crystal & space group & theory & result \\
\hline
tetragonal LaIr2Ga2 & I4/mmm, No. 139 & r²SCAN & shortest Ir–Ga bond length 2.48 angstrom; shortest La–Ga bond length 3.32 angstrom \\
monoclinic CaCuScTe3 & P2_1/m, No. 11 & r²SCAN+rVV10 & ΔE_f -1.2 eV/atom \\